Computed values

Zr3InN (space group Pm-3m) was studied in r2SCAN, where its crystallographic density D<sub>x</sub> equals 7.29 g/cm3, its signed distance to the hull of all other phases (positive above) equals 98 meV atom⁻¹, its atomisation energy per atom equals 5.81 eV/atom and its electronic DOS g(E<sub>F</sub>) equals 0.81 per eV per atom. the copper nickel chloride CuNi<sub>2</sub>Cl<sub>6</sub> (space group C2/m) was studied in r2SCAN+rVV10, where its crystallographic density D<sub>x</sub> equals 3.67 g/cm3, its signed distance to the hull of all other phases (positive above) equals 20 meV atom⁻¹ and its atomisation energy per atom equals 3.42 eV/atom. RbKFe4O8 (space group P312) was studied in r2SCAN+U, where its crystallographic density D<sub>x</sub> equals 3.34 g/cm3 and its signed distance to the hull of all other phases (positive above) equals 128 meV atom⁻¹. In the lab, GdOF (phase not stated) shows a density of 7.67 g/cm³. gadolinium oxide fluoride (GdOF) (space group R-3m) was studied in r2SCAN, where its crystallographic density D<sub>x</sub> equals 7.70 g/cm3, its signed distance to the hull of all other phases (positive above) equals -43 meV atom⁻¹ and its atomisation energy per atom equals 6.69 eV/atom.